Computed values

- dihafnium silicide [I4/mcm]: r²SCAN absorptive part of the interband relative permittivity at 0.5 eV 50, absorptive part of the interband relative permittivity at 0.75 eV 29, absorptive part of the interband relative permittivity at 1 eV 24, absorptive part of the interband relative permittivity at 1.25 eV 21, absorptive part of the interband relative permittivity at 1.5 eV 22, absorptive part of the interband relative permittivity at 2 eV 17
- a-C:H (33 at.% H, 2.654 g/cc): r2SCAN+rVV10 (remark: a learned potential made the glass; the glass is under strong stress) phonon heat capacity C_v(100 K) in the harmonic approximation 0.0759 J/(g K), phonon heat capacity C_v(150 K) in the harmonic approximation 0.200 J/(g K), phonon heat capacity C_v(200 K) in the harmonic approximation 0.362 J/(g K), phonon heat capacity C_v(250 K) in the harmonic approximation 0.546 J/(g K), phonon heat capacity C_v(300 K) in the harmonic approximation 0.741 J/(g K), phonon heat capacity C_v(400 K) in the harmonic approximation 1.12 J/(g K)
- LaYNiPd [Amm2]: r²SCAN absorptive part of the interband relative permittivity at 3 eV 12, absorptive part of the interband relative permittivity at 5 eV 6.2
- CaAg4P2 [Cmmm]: r²SCAN C11 130 GPa, C12 70.8 GPa, C13 62.5 GPa, C22 122 GPa, C23 66.8 GPa, C33 127 GPa